Computed values

| formula | space group | method | result |
|---|---|---|---|
| orthorhombic ordered Hf₂.₅Ti₂.₅Ge₃ | Amm2, #38 | r2SCAN | computed band gap with spin-orbit coupling 0.00 eV |
| Ca2CuAlSe4 | I-42m | r2SCAN | density 3.63 g/cm³; energy above competing phases 230 meV/atom; cohesive energy 4.03 eV/atom |
| tetragonal PuMg₃Rh₄ | P4/mmm, #123 | r2SCAN | volume 16 Å³ per atom |
| orthorhombic ordered InP₀.₄As₀.₄Sb₀.₂ | Imm2, #44 | PET-OMAD-S (machine-learned potential) | volume 28 Å³ per atom |
| orthorhombic Cd₂AsCl | Pmma, #51 | r2SCAN+rVV10 | computed least direct gap 1.41 eV |
| C4H4N6S4Zn | P212121 | r2SCAN+rVV10 | bulk modulus 18 GPa |
| monoclinic Ag₂CdS₂ | P2₁/c, #14 | r2SCAN+rVV10 | formation energy -0.3 eV per atom |
| monoclinic SrHf(AsO₄)₂ | C2/m, #12 | r2SCAN | energy above hull 7 meV/atom; cohesive energy 5.45 eV/atom; density 5.07 g/cm³; formation energy with spin-orbit coupling -2.392 eV/atom |